DFT results

With AMSET without the carriers' screening of phonons (r²SCAN's bands fitted to HSE06's, with spin-orbit coupling), we obtain for Sr5P8 [C2/m, No. 12] a share of polar phonons in the pure crystal's scattering of holes at 600 K of 96 %, a ratio of the best axis's peak power factor with holes at 600 K by AMSET to the worst axis's at that doping of 4.7, a peak power factor with holes at 600 K by AMSET along the best axis of 6.2 μW/(cm K²), a conductivity with 10¹⁹ holes per cm³ at 600 K by AMSET of 9 S/cm and a mobility with 10¹⁹ holes per cm³ at 600 K by AMSET of 6 cm²/(V s).